First-principles data

1. orthorhombic Zr (Ibam): MACE-MPA-0 (machine-learned potential) volume of the conventional unit cell (12 atoms) 281.5 Å³
2. rhombohedral OsBaF₆ (R3̄): DFT (PBEsol) cell volume V (hexagonal axes, 24 atoms) 344.4 Å³
3. tetragonal NiTi₃ (P4/mmm): EAM (force field) unit cell volume (4 atoms) 63.87 Å³, volume per atom 15.97 Å³
4. rhombohedral AuCsF₆ (R3̄m): r2SCAN meta-GGA unit-cell volume (hexagonal axes, 24 atoms) 450.0 Å³
5. tetragonal AuPt₂SrB (P4mm): r2SCAN meta-GGA cell volume V 85.50 Å³, number of formula units Z 1
6. tetragonal Sn₄Pd₄Sr (I4/m): r2SCAN meta-GGA unit cell volume (Z = 2) 427.3 Å³
7. monoclinic Sm₂Ge₂O₇ (C2/m): r2SCAN meta-GGA unit cell volume 325.8 Å³, number of formula units Z 2
8. In5P2Sb3 (Imm2): rMS-RPBEl conventional cell volume 632.8 Å³, number of atoms in the cell 20
9. monoclinic In₂TlKICl₃ (Pm): DFT (PBEsol) unit cell volume 246.8 Å³, number of formula units Z 1
10. monoclinic Mg₂Sr₃BaSi₄O₁₄ (Cm): HSE06 hybrid DFT conventional cell volume 682.6 Å³, number of atoms in the cell 48
11. hexagonal WHfN₂ (P6̄m2): PET-OMat-S (machine-learned potential) cell volume V 44.07 Å³, number of formula units Z 1, volume per atom 11.02 Å³
12. FeCrMoO6 (P21/c): r²SCAN+U conventional cell volume (36 atoms) 380.2 Å³